First-principles data

Calculations on monoclinic AlNd2Ge6 [C2/m] with r2SCAN yield a unit cell volume of 763.2 Å³ and a number of formula units Z of 4.
With r2SCAN, we obtain for orthorhombic Mn3B4 [Immm] a conventional cell volume of 113.8 Å³ and a number of formula units Z of 2.
With GFN1-xTB (tight binding), we obtain for tetragonal ZrSe2 (zirconium diselenide) [I41/amd] a cell volume V of 311.3 Å³, a number of atoms in the cell of 12 and a volume per atom of 25.94 Å³.
With PBEsol, we obtain for KCu3O2 [R-3m] a cell volume (hexagonal axes, Z = 3) of 293.3 Å³ and a volume per atom of 16.30 Å³.